First-principles data

Si4CSn3 [Pm] was studied in PET-MAD-S 1.6 (machine-learned potential), where its unit cell volume equals 181.8 Å³ and its number of atoms in the cell equals 8.
Cu2GeSeS2 [No. 9] was studied in HSE12s, where its unit cell volume (Z = 4) equals 473.5 Å³.
Ba2N [R-3m] was studied in PBE, where its unit cell volume (hexagonal axes, 9 atoms) equals 318.8 Å³.
LiLa2RuO6 [No. 12] was studied in HSE06 (remark: not the ground state), where its unit cell volume equals 241.2 Å³ and its number of formula units Z equals 2.
Al6PAs5 [P3m1] was studied in LDA, where its unit cell volume (12 atoms) equals 263.7 Å³.
Within SevenNet-l3i5+D3(BJ) (machine-learned potential), Mg2BrCl3 [No. 12] is found to have a unit cell volume of 564.9 Å³ and a number of formula units Z of 4.
TaNF2 [No. 14] was studied in r²SCAN+rVV10, where its unit cell volume (16 atoms) equals 188.2 Å³.
Within r²SCAN+rVV10, GeSbTe2I [No. 166] is found to have a unit cell volume (hexagonal axes) of 972.6 Å³ and a number of formula units Z of 6.
VSnSe4 [No. 10] was studied in PBE+D3(BJ), where its unit cell volume (6 atoms) equals 134.4 Å³ and its volume per atom equals 22.40 Å³.
rutile IrO2 was studied in vdW-DF2, where its unit cell volume equals 69.75 Å³ and its number of formula units Z equals 2.
Within r2SCAN, TiMo3C2P2 [No. 156] is found to have a unit cell volume (Z = 1) of 100.7 Å³.
Within SevenNet-0 (machine-learned potential), NbSiC2 [No. 186] is found to have a unit cell volume of 98.67 Å³, a number of atoms in the cell of 8 and a volume per atom of 12.33 Å³.
scheelite-type EuWO4 was studied in r2SCAN, where its unit cell volume (Z = 4) equals 339.6 Å³.
W2TaSe4Te2 [P3m1] was studied in r²SCAN+rVV10, where its unit cell volume equals 209.0 Å³ and its number of formula units Z equals 1.
scheelite-type BaWO4 [No. 88] was studied in r2SCAN, where its unit cell volume (Z = 4) equals 404.0 Å³ and its volume per atom equals 16.83 Å³.
Within r²SCAN+rVV10, BaMnS2 [No. 63] is found to have a unit cell volume (Z = 4) of 398.9 Å³.
Within PBEsol, BaSr4La [No. 38] is found to have a unit cell volume (12 atoms) of 581.8 Å³ and a volume per atom of 48.48 Å³.
Within HSE06, HfTiNi2W2 [No. 44] is found to have a unit cell volume of 184.4 Å³ and a number of formula units Z of 2.
Within r2SCAN, ScTiN2 [No. 123] is found to have a unit cell volume (Z = 1) of 41.34 Å³ and a volume per atom of 10.33 Å³.
Ca3Pd6Sn2Pb [No. 12] was studied in HSE06, where its unit cell volume (24 atoms) equals 516.6 Å³ and its volume per atom equals 21.53 Å³.
CaScCu2Pb2 [P-3m1] was studied in PBEsol, where its unit cell volume equals 129.0 Å³, its number of formula units Z equals 1 and its volume per atom equals 21.50 Å³.
Within PET-MAD-S 1.6+D3(BJ) (machine-learned potential), HfZrSn6S16 [No. 8] is found to have a unit cell volume (48 atoms) of 1101 Å³.
Ba2BiInS5 [No. 36] was studied in r²SCAN+rVV10, where its unit cell volume equals 978.5 Å³ and its number of formula units Z equals 4.
Within PBEsol, InAlO3 [No. 221] is found to have a unit cell volume (Z = 1) of 49.71 Å³.